orthorhombic CaRh<sub>6</sub>Sn<sub>6</sub> in #71; r2SCAN; formation energy per atom -0.55 eV per atom